First-principles data

Calculations on TiPt<sub>2</sub>SSe<sub>5</sub> (P3m1, trigonal) with rVV10 yield a lowest ω<sub>opt</sub>(Γ) (< 0 if imaginary) of 25.00 cm-1. With r2SCAN, we obtain for LaAuZnP<sub>2</sub> (P3m1, trigonal) (same cell size and shape as LaAuZnAs<sub>2</sub>) a lowest ω<sub>opt</sub>(Γ) (< 0 if imaginary) of 54.36 cm-1.